[r2SCAN+rVV10] Zr–Si–Hf–O glass (17 at.% Zr, 11.7 at.% Si, 4.7 at.% Hf and 66.7 at.% O) (remark: a learned potential made the glass): amorphous limit of thermal conductivity (Cahill–Pohl) at 300 K = 1.0 W m⁻¹ K⁻¹, high-temperature amorphous limit of thermal conductivity (Cahill–Pohl) = 1.1 W m⁻¹ K⁻¹, longitudinal sound velocity = 5.35 km/s, vT = 2.89 km/s